First-principles data

- triclinic C13H13BrN2O4 (space group P-1, No. 2): r2SCAN + SOC valence-band spin-splitting energy 0.00 meV, coefficient α of the SOC-induced valence-band spin splitting 0.00 eV Å, spin-splitting energy ΔE (CB) 0.00 meV, spin-splitting coefficient αCB 0.00 eV Å
- trigonal MoPbKF6 (space group P-31c, No. 163): r2SCAN+U magnetic ordering (Curie) temperature 0.69 K, MFA critical temperature Tc 0.89 K, Curie–Weiss temperature 0.89 K, magnon band width 0.21 meV, magnon stiffness constant D 0.91 meV Å², A_exch 0.01 pJ/m
- orthorhombic Sn2CuBa (space group Cmcm, No. 63): PBEsol mass per unit volume 6.92 g/cm³, energy relative to the most stable decomposition products -6 meV/atom, DOS at the Fermi level 0.46 per eV per atom
- AgAuGa2Te4 (space group I-4): r2SCAN + SOC (remark: The undoped crystal's own electrons and holes change the coefficient by 10 μV/K or more up to 10¹⁸ per cm³ at 300 K, up to 10¹⁹ at 600 K and up to 10¹⁹ at 900 K, and the second set's often at heavier doping and lower temperature too. Those values, of which some even have their sign reversed, hang on the gap, and on giving electrons and holes the same relaxation time. r2SCAN usually makes a gap too narrow. HSE06 gives these bands a gap of 0.58 eV) undoped electrical conductivity over relaxation time at 300 K 0.037 ×10¹⁸ per Ω m s, undoped electrical conductivity over relaxation time at 600 K 0.38 ×10¹⁸ per Ω m s, undoped electrical conductivity over relaxation time at 900 K 1.0 ×10¹⁸ per Ω m s